Simulation summary

Cr₂Rh [Fd-3m] by r2SCAN => shear modulus 129 GPa, Young's modulus 335 GPa, Poisson ratio 0.29, density 9.44 g/cm³, hydrostatic bulk modulus 271 GPa, universal anisotropy index 0.11
TiS₃ [P2₁/m] by revTPSS (remark: it relaxed far from the starting structure; without LO-TO splitting) => highest zone-center phonon 552 cm-1 [observed: highest zone-centre phonon = 559 cm⁻¹ (298 K, Ag mode, Raman)]
MgGa2SnN4 [I-42m] by HSE06 => computed band gap 2.40 eV
KCeP4O12 [P21/c] by r2SCAN+U => electrons per atom (filled shells, K 3p) 6.0, band centre from the valence band top (filled shells, K 3p) -13.11 eV, electrons per atom (filled shells, Ce 5d) 1.0, band centre from the valence band top (filled shells, Ce 5d) -6.14 eV, electrons per atom (filled shells, Ce 4f) 1.2, band centre from the valence band top (filled shells, Ce 4f) -0.21 eV